Calculated properties

Calculations on Ta3W5 (space group Pmm2) with r²SCAN+SOC yield a ΔHf of 0.05 eV atom⁻¹.
With PBEsol, we obtain for trigonal ordered CdTe₀.₃₇₅Se₀.₅S₀.₁₂₅ (space group P3m1) a ΔHf of -0.48 eV atom⁻¹.
Calculations on tetragonal CaNi₂Sb₂ (space group I4/mmm) with r²SCAN yield a ΔHf of -0.52 eV atom⁻¹.
Calculations on orthorhombic BaMg₅Al₂ (space group Immm) with r²SCAN+SOC (remark: doubtful: it includes the strain energy of another functional's geometry) yield a ΔHf of -0.11 eV atom⁻¹.
Calculations on hexagonal V₉ON₈ (space group P6̄m2) with r²SCAN yield a ΔHf of -1.44 eV atom⁻¹.
Calculations on SrBi2Ta2O9 (space group Cmc21) with r²SCAN+rVV10 yield a ΔHf of -2.54 eV atom⁻¹.
With r²SCAN, we obtain for trigonal Ba₂SrZn₂ (space group P3̄m1) a ΔHf of -0.10 eV atom⁻¹.
Calculations on tetragonal H₂SiCO (space group I4/m) (spin-restricted) with r²SCAN+rVV10 yield a ΔHf of -1.07 eV atom⁻¹.